## Ag2TcBr6 (space group R-3)
HSE06 results
calculated band gap: 2.04 eV

## MgCo6Ge6 (space group P6/mmm)
r2SCAN results
unscreened plasma energy of free electrons: 3.89 eV
least unscreened plasma energy over polarisations: 1.92 eV
sunlight absorbed by an opaque piece: 47 %
daylight through a 10 nm film: 31 %
mean interband ε2 from 800 to 2500 nm: 21